Computed values

With r2SCAN meta-GGA, we obtain for V2CoIrSi2 [Pm] a single-crystal elastic constant C46 of 17.5 GPa.
Calculations on monoclinic K2LiCu3F12 [C2, monoclinic] with r2SCAN meta-GGA yield a net spin moment of 0.00 μB/atom.
Calculations on scheelite SrWO4 (-1.6% axial strain in the [110] direction) with PET-MAD-S 1.6 (machine-learned potential) yield an energy difference ΔE with respect to the unstrained lattice of 1.258 meV atom⁻¹ and an axial stress under uniaxial loading (tensile positive) of -1.736 GPa.
Calculations on the (100) surface of Y4CSn2 [I4/mmm] (7.1 Å film) with DFT (PBEsol) yield a work function Φ of 3.24 eV.
Calculations on mobile electrons in triclinic BiInTa2O8 [P-1, triclinic] with r2SCAN + spin-orbit coupling yield a S (600 K, doping 1e+18 cm⁻³) of -744 μV K⁻¹, a S (600 K, doping 1e+19 cm⁻³) of -546 μV K⁻¹, a S (600 K, doping 1e+20 cm⁻³) of -348 μV K⁻¹ and a S (600 K, doping 1e+21 cm⁻³) of -148 μV K⁻¹.
Calculations on orthorhombic RbGdMgSe3 [Cmcm, orthorhombic] with r2SCAN+rVV10 yield an electron effective mass of 17.00 m₀.
Calculations on a F_O center in triclinic SrZr(PO4)2 [P-1, triclinic] (atomic position 2i: 0.31, 0.9, 0.58) with HSE06 hybrid DFT yield a (+/-) transition level above the valence band of 4.55 eV and a (+/-) transition level below the conduction band of 1.54 eV.
Calculations on MgTe [P4/nmm] with HSE06 hybrid DFT yield a computed E_g of 2.58 eV. Measurements on MgTe (phase not stated) find a band gap of 3.5 eV (approximate).